Simulation summary

Calculations on RbAuF6 (space group R-3m, no. 166) (fixed CsAuF6 cell) with r2SCAN (remark: doubtful: two programs disagree under PBEsol) yield a mean bond length between the Rb site and its 12 nearest neighbours of 3.171 angstrom.